At the r2SCAN+rVV10 with HSE06 band edges level, Zr substituting for Y in BaYCuSe3 (Cmcm) (remark: further charges may be stable) shows a ZPL position for hole capture by a center of charge 0 of 1.39 eV, a relaxation energy for hole capture in charge state 0 of 0.27 eV, a mean phonon energy Eph for capture of a hole by the 0 charge state of 20 meV, a Huang–Rhys factor (lower bound) for hole capture in the 0 charge state of 13.3, a classical hole capture barrier from the configuration coordinate diagram (initial charge 0) of 1.19 eV and an emission peak energy for radiative hole capture in charge state 0 of 1.12 eV.

At the PBEsol, with HSE06's band energies level, zincblende zinc sulphide (F-43m) shows an acoustic-mode share of the resistance to electron transport, to the nearest 5 percent of 0.00 %, an electron momentum relaxation time of 53 fs, an electron mobility along the highest-mobility axis (full matrix elements) of 440 cm² V⁻¹ s⁻¹, an n-type Seebeck coefficient magnitude predicted by that model for 10¹⁸ carriers/cm³ of 240 μV/K, a conduction-band density-of-states mass from the HSE06 band structure of 0.20 m_e and an acoustic scattering fraction of the p-type resistivity ρac/ρ (nearest 5%) of 10 %.

At the r2SCAN level, MnAl2Se2S2 (C2) shows an avg. Bader vol. (Mn) of 14.8 Å3, an avg. Bader vol. (Al) of 5.7 Å3, an avg. Bader vol. (Se) of 36.4 Å3 and an avg. Bader vol. (S) of 32.6 Å3.

At the r2SCAN+U+rVV10 level, MnIn2SnCl6 (R-3) shows a closest Mn–Cl contact distance of 2.52 angstrom, a closest Sn–Cl contact distance of 2.81 angstrom and a closest In–Cl contact distance of 3.20 angstrom.

At the PET-OMAD-S+D3(BJ) (machine-learned potential) level, Mg2SSe (R-3m) (+0.5% biaxial strain in the (0001) plane) shows a minimum optical phonon frequency ω_min at the Γ point (imaginary modes negative) of 142.0 1/cm, an average lattice thermal conductivity at 300 K of 7.374 W/m·K, a lattice thermal conductivity perpendicular to the c axis at 300 K of 7.018 W/m·K, a c-axis lattice thermal conductivity at 300 K of 8.087 W/m·K and an average κL at 300 K (isotopically pure) of 7.631 W/m·K.

At the r2SCAN level, KAg2F3 (Cmc21) shows a closest Ag–F contact distance of 2.27 angstrom and a closest K–F contact distance of 2.64 angstrom.

According to r2SCAN, K2PdSe2 (Immm) has a volume per atom of 27.1 Å3/atom.

According to r2SCAN, HfZr4C4 (I4/m) has a bulk modulus B of 191 GPa.

According to r2SCAN+rVV10, Fm-3m Rh2P(111) on top of Fm-3m K2PtCl6(111) (remark: this method failed a lab check: work of separation) has a work of interfacial separation of 0.89 J/m^2.

At the r2SCAN level, cubic copper(I) nitride (ε_biax = +2.4% in the (110) plane, all other strains zero) shows a minimum optical phonon frequency ω_min at the Γ point (imaginary modes negative) of 90.42 1/cm.

According to r2SCAN, Sc2TeS2 (R-3m) (elements: metals) has an E_form of the lowest-energy stoichiometric antisite pair of 6.64 eV.

At the r2SCAN level, amorphous Co68Nb18Sc14 (remark: a learned potential made the glass; this method failed its lab check) shows a κ_lat at T = 300 K of 0.78 W/m·K.

According to r2SCAN+rVV10, ScGeSbTe4 (R3m) has an electronic density of states near the Fermi level (within about 0.2 eV) of 0.095 states/eV per atom.

According to HSE06 with spin–orbit coupling, n-type carriers in defect chalcopyrite cadmium indium telluride has a maximum PF/τ at 300 K of 7.2 ×10¹⁰ W/(m K² s), a maximum PF/τ at 600 K of 25 ×10¹⁰ W/(m K² s) and a maximum PF/τ at 900 K of 47 ×10¹⁰ W/(m K² s).

At the r2SCAN level, MgHfAuIn (P4mm) shows a Drude plasma frequency of 4.71 eV, a root-mean-square Fermi velocity of 5.96 ×10⁵ m/s, a λ × ρ0 of 14.1 ×10⁻¹⁶ Ω m², a lowest Drude plasma frequency of 4.53 eV, a highest plasma frequency ωp in any direction of 5.06 eV and a ρλ product along the best axis of 13.9 ×10⁻¹⁶ Ω m².

According to r2SCAN+rVV10, barium chloride (P42/mnm) has a ρ of 2.95 g/cm3, a ΔE vs. competing phases of 157 meV per atom and an E_coh of 4.49 eV atom⁻¹. Experiment gives BaCl2 (Pnma) a density of 3.86 g/cm³ (anhydrous) and a cohesive energy of 1282 kJ/mol (298.15 K, enthalpy of atomisation at 298 K).

According to mTASK, the InAl3P3As(0 1 0) surface (Cm) (9.9 Å slab) has a valence band maximum below the vacuum level of 5.84 eV.

At the r2SCAN level, RbLiSiF6 (P312) shows a ΔEf of -3.39 eV atom⁻¹.

According to r2SCAN+U, BiFe6O2(PO4)6 (Pm) has a net spin moment of 0.00 μB/atom.

According to r2SCAN+rVV10, C18H10Cl2N2 (P21/c) has a per-atom electron population of the occupied Cl(3p) states of 5.1 and a band center ε_3p − E_VBM of occupied Cl states of -3.64 eV.

At the MACE-MPA-0 (machine-learned potential) level, AcLaTl2Se4 (P2/m) shows a Voigt–Reuss–Hill shear modulus of 17.70 GPa, an isotropic Young's modulus in the Voigt–Reuss–Hill (VRH) scheme of 45.17 GPa, a Poisson's ratio νH in the Hill approximation of 0.276, a longitudinal sound velocity vl (polycrystalline) of 2.938 km/s, a transverse acoustic velocity vT in polycrystalline form of 1.634 km/s and a Debye characteristic temperature from elastic data of 167.0 K.

At the vdW-DF-cx level, Cu2Te2S (C2/m) (+3% biaxial strain in the (001) plane) shows a volume per atom of 22.6 Å3/atom.

According to r2SCAN, Li4(O2)3 (Cc) has a magnetization of 0.25 T and a spin polarization at EF of -100 %.

According to r2SCAN, Mg8VO9 (P-31m) has a stabilisation energy of spiral magnetic order with respect to the lowest-energy collinear order of 0.0 meV per magnetic atom, an angle away from parallel or antiparallel alignment for the spiral's nearest rotating spins of 0.00 deg and a spin rotation per unit length along the spiral propagation direction of 0 ° per nm.

At the HSE06 level, Ca3GeS4 (Pmm2) shows a calculated smallest valence-to-conduction band gap at the same k-point of 1.630 eV.

At the r2SCAN+rVV10 level, Y4Te3S4 (C2/m) shows a ΔE_hull of 0.0 meV per atom, an E_coh of 5.38 eV atom⁻¹, a ρ of 4.76 g/cm3 and a heat of formation with spin-orbit effects included of -1.991 eV atom⁻¹.

At the OFR2 level, BaSr3Pd (I4mm) shows a volume per atom of 46.2 Å3/atom.

At the r2SCAN level, Yb2FeAl3 (R-3m) shows an electric field gradient (EFG) Vzz at iron nuclei of -1.08 ×10²¹ V/m², an electric field gradient asymmetry η at the iron nucleus of 0.00, an electric field gradient (EFG) Vzz at aluminum nuclei of -1.49 ×10²¹ V/m², an electric field gradient asymmetry η at the aluminum nucleus of 0.68, a modulus of the aluminum nuclear quadrupole coupling e²Qq/h of 5.27 MHz and a position of the highest-frequency peak in the aluminum NQR spectrum of 1.47 MHz.

At the r2SCAN+rVV10 level, C2/m Ni3Sn4(100) on C2/m As2Te3(100) (remark: this method failed a lab check: work of separation) shows a work of interfacial separation of 1.57 J/m^2.

According to MACE-MPA-0 (machine-learned potential), In2CO (R-3m) has a volume per atom of 15.4 Å3/atom.

At the HSE06 level, CuScOTe (P4/nmm) shows a calculated minimum direct band gap of 1.90 eV, a calculated energy gap including spin-orbit interaction of 1.20 eV and a calculated SOC-corrected minimum direct gap of 1.66 eV.

According to r2SCAN, LaMg5Ni (Cmcm) has an avg. Bader vol. (La) of 26.8 Å3, an avg. Bader vol. (Mg) of 17.4 Å3 and an avg. Bader vol. (Ni) of 42.6 Å3.